crystal  space group  case  functional  CBM depth below vacuum [eV]
SbAsO4  P21/m  (011) surface, ending in Sb over O and 2 O, from the bulk band edges  r2SCAN+rVV10  1.76
(110)-oriented Ca2V2O7 surface  C2/m  terminated by 2 O, with Ca beneath, from the bulk band edges  r²SCAN  3.59